Sr3Ce2PaN6 (space group C2/m)
functional: DFT (r2SCAN)
ΔE_hull: 0.0 meV per atom
cohesive energy per atom: 5.54 eV atom⁻¹
density of states at the Fermi energy: 0.63 per eV per atom
bare linear specific-heat coefficient γ_b: 17.9 mJ/(mol K²)
ρ_calc: 6.88 g/cm³
formation energy per atom including spin-orbit coupling: -1.512 eV atom⁻¹

La2IrAl3 (space group No. 194)
functional: DFT (r2SCAN)
ΔE_hull: 20 meV per atom
cohesive energy per atom: 5.01 eV atom⁻¹
density of states at the Fermi energy: 0.58 per eV per atom
bare linear specific-heat coefficient γ_b: 8.16 mJ/(mol K²)
ρ_calc: 7.19 g/cm³
formation energy per atom including spin-orbit coupling: -0.717 eV atom⁻¹

Cs2AgCaF6 (space group No. 123)
functional: DFT (r2SCAN)
ΔE_hull: 19 meV per atom
cohesive energy per atom: 4.05 eV atom⁻¹
density of states at the Fermi energy: 0.11 per eV per atom
bare linear specific-heat coefficient γ_b: 2.6 mJ/(mol K²)
ρ_calc: 4.88 g/cm³

Sc5Fe2Te2 (space group No. 63)
functional: DFT (r2SCAN)
ΔE_hull: 63 meV per atom
cohesive energy per atom: 4.39 eV atom⁻¹
density of states at the Fermi energy: 0.43 per eV per atom
bare linear specific-heat coefficient γ_b: 9.18 mJ/(mol K²)
ρ_calc: 5.10 g/cm³
formation energy per atom including spin-orbit coupling: -0.604 eV atom⁻¹

Pd3Ag2Ga (space group No. 65)
functional: DFT (r2SCAN)
ΔE_hull: 25 meV per atom
cohesive energy per atom: 3.82 eV atom⁻¹
density of states at the Fermi energy: 0.26 per eV per atom
bare linear specific-heat coefficient γ_b: 3.60 mJ/(mol K²)
ρ_calc: 10.8 g/cm³

Sr2BiHfO6 (space group No. 14)
functional: DFT (r2SCAN)
ΔE_hull: 62 meV per atom
cohesive energy per atom: 5.69 eV atom⁻¹
density of states at the Fermi energy: 0.28 per eV per atom
bare linear specific-heat coefficient γ_b: 6.7 mJ/(mol K²)
ρ_calc: 7.50 g/cm³
formation energy per atom including spin-orbit coupling: -2.710 eV atom⁻¹

Ti2PtCu2AuZn2 (space group No. 115)
functional: DFT (r2SCAN)
ΔE_hull: 37 meV per atom
cohesive energy per atom: 4.07 eV atom⁻¹
density of states at the Fermi energy: 0.64 per eV per atom
bare linear specific-heat coefficient γ_b: 12.00 mJ/(mol K²)
ρ_calc: 10.73 g/cm³
formation energy per atom including spin-orbit coupling: -0.423 eV atom⁻¹

Ca3Pd7Cu2 (space group No. 166)
functional: DFT (r2SCAN)
ΔE_hull: 10 meV per atom
cohesive energy per atom: 4.12 eV atom⁻¹
density of states at the Fermi energy: 0.36 per eV per atom
bare linear specific-heat coefficient γ_b: 10.3 mJ/(mol K²)
ρ_calc: 7.72 g/cm³

Rb3NaU2Te6 (space group No. 12)
functional: r2SCAN+rVV10
ΔE_hull: 0.0 meV per atom
cohesive energy per atom: 3.76 eV atom⁻¹
density of states at the Fermi energy: 0.19 per eV per atom
bare linear specific-heat coefficient γ_b: 5.5 mJ/(mol K²)
ρ_calc: 5.55 g/cm³
formation energy per atom including spin-orbit coupling: -1.208 eV atom⁻¹

CaNiCuSi (space group R3m)
functional: DFT (r2SCAN)
ΔE_hull: 17 meV per atom
cohesive energy per atom: 4.27 eV atom⁻¹
density of states at the Fermi energy: 0.38 per eV per atom
bare linear specific-heat coefficient γ_b: 3.60 mJ/(mol K²)
ρ_calc: 4.56 g/cm³

ordered ScHf2.5Zr2.5 (space group No. 12)
functional: DFT (r2SCAN)
ΔE_hull: 97 meV per atom
cohesive energy per atom: 5.62 eV atom⁻¹
density of states at the Fermi energy: 1.41 per eV per atom
bare linear specific-heat coefficient γ_b: 19.92 mJ/(mol K²)
ρ_calc: 8.64 g/cm³
formation energy per atom including spin-orbit coupling: 0.073 eV atom⁻¹

Hf6PtIn2 (space group P-62m)
functional: DFT (r2SCAN)
ΔE_hull: 0.0 meV per atom
cohesive energy per atom: 5.84 eV atom⁻¹
density of states at the Fermi energy: 0.72 per eV per atom
bare linear specific-heat coefficient γ_b: 15.30 mJ/(mol K²)
ρ_calc: 12.89 g/cm³
formation energy per atom including spin-orbit coupling: -0.438 eV atom⁻¹

VNi4Pt4 (space group P1)
functional: DFT (r2SCAN)
ΔE_hull: 55 meV per atom
cohesive energy per atom: 5.35 eV atom⁻¹
density of states at the Fermi energy: 0.98 per eV per atom
bare linear specific-heat coefficient γ_b: 20.79 mJ/(mol K²)
ρ_calc: 15.08 g/cm³
formation energy per atom including spin-orbit coupling: -0.230 eV atom⁻¹

Ca2FePdO6 (space group No. 12)
functional: r2SCAN+U
ΔE_hull: 63 meV per atom
density of states at the Fermi energy: 0.38 per eV per atom
bare linear specific-heat coefficient γ_b: 9.0 mJ/(mol K²)
ρ_calc: 5.00 g/cm³

Ba4AsSe3 (space group No. 221)
functional: r2SCAN+rVV10
ΔE_hull: 100 meV per atom
cohesive energy per atom: 4.53 eV atom⁻¹
density of states at the Fermi energy: 0.29 per eV per atom
bare linear specific-heat coefficient γ_b: 5.44 mJ/(mol K²)
ρ_calc: 4.93 g/cm³

UFe3B2 (space group No. 191)
functional: DFT (r2SCAN)
ΔE_hull: 60 meV per atom
cohesive energy per atom: 5.55 eV atom⁻¹
density of states at the Fermi energy: 0.63 per eV per atom
bare linear specific-heat coefficient γ_b: 9.00 mJ/(mol K²)
ρ_calc: 10.86 g/cm³
formation energy per atom including spin-orbit coupling: -0.260 eV atom⁻¹

Y6C2NS3 (space group No. 12)
functional: DFT (r2SCAN)
ΔE_hull: 5 meV per atom
cohesive energy per atom: 6.22 eV atom⁻¹
density of states at the Fermi energy: 0.16 per eV per atom
bare linear specific-heat coefficient γ_b: 4.6 mJ/(mol K²)
ρ_calc: 4.98 g/cm³

Ca2Ni4SiP3 (space group No. 99)
functional: DFT (r2SCAN)
ΔE_hull: 12 meV per atom
cohesive energy per atom: 4.63 eV atom⁻¹
density of states at the Fermi energy: 0.51 per eV per atom
bare linear specific-heat coefficient γ_b: 12.1 mJ/(mol K²)
ρ_calc: 5.06 g/cm³

CaAu8Zn2 (space group No. 12)
functional: DFT (r2SCAN)
ΔE_hull: 39 meV per atom
cohesive energy per atom: 3.25 eV atom⁻¹
density of states at the Fermi energy: 0.21 per eV per atom
bare linear specific-heat coefficient γ_b: 5.5 mJ/(mol K²)
ρ_calc: 14.88 g/cm³
formation energy per atom including spin-orbit coupling: -0.306 eV atom⁻¹

Cu2SbBr6 (space group No. 12)
functional: r2SCAN+U+rVV10
ΔE_hull: 57 meV per atom
density of states at the Fermi energy: 0.38 per eV per atom
bare linear specific-heat coefficient γ_b: 8.01 mJ/(mol K²)
ρ_calc: 4.63 g/cm³
formation energy per atom including spin-orbit coupling: -0.498 eV atom⁻¹

Ba2Pt2Sn (space group No. 15)
functional: DFT (r2SCAN)
ΔE_hull: 49 meV per atom
cohesive energy per atom: 4.62 eV atom⁻¹
density of states at the Fermi energy: 0.63 per eV per atom
bare linear specific-heat coefficient γ_b: 7.45 mJ/(mol K²)
ρ_calc: 9.46 g/cm³
formation energy per atom including spin-orbit coupling: -0.850 eV atom⁻¹

YCuZnGa2 (space group I-4m2)
functional: DFT (r2SCAN)
ΔE_hull: 7 meV per atom
cohesive energy per atom: 3.54 eV atom⁻¹
density of states at the Fermi energy: 0.32 per eV per atom
bare linear specific-heat coefficient γ_b: 3.70 mJ/(mol K²)
ρ_calc: 6.83 g/cm³

VCo4Zn3 (space group No. 139)
functional: DFT (r2SCAN)
ΔE_hull: 67 meV per atom
cohesive energy per atom: 3.54 eV atom⁻¹
density of states at the Fermi energy: 0.42 per eV per atom
bare linear specific-heat coefficient γ_b: 7.84 mJ/(mol K²)
ρ_calc: 8.54 g/cm³

AgCuSnTe3 (space group No. 11)
functional: r2SCAN+rVV10
ΔE_hull: 84 meV per atom
cohesive energy per atom: 3.13 eV atom⁻¹
density of states at the Fermi energy: 0.46 per eV per atom
bare linear specific-heat coefficient γ_b: 6.54 mJ/(mol K²)
ρ_calc: 7.15 g/cm³
formation energy per atom including spin-orbit coupling: -0.078 eV atom⁻¹